Crystal & Space group & Functional & Result \\
\hline
C2 Cu1 F12 Fe2 O4 Sn1 & No. 15 & r2SCAN+rVV10 & magnetic moment 1.00 μB per formula unit \\
Be1 H1 P1 Sr1 & No. 156 & HSE06 & total spin moment 0.00 μB/formula unit \\